r2SCAN+rVV10 gives C5H8F4N2O (C2/c) a formation energy per atom of -0.25 eV per atom.
r2SCAN+U predicts that MnNaO4Pb (Imma) has a hole effective mass along the c axis of 1.4 m_e, a hole effective mass along a of 2.4 m_e and an effective mass of holes in the b direction of 4.9 m_e.